{"formula": "Hg3Zn3Se4Te2", "sg": "No. 8", "case": "at 1.5 GPa", "xc": "r²SCAN", "d_max from Zn to its first coordination shell [Å]": 2.636, "relative volume change [%]": -2.704}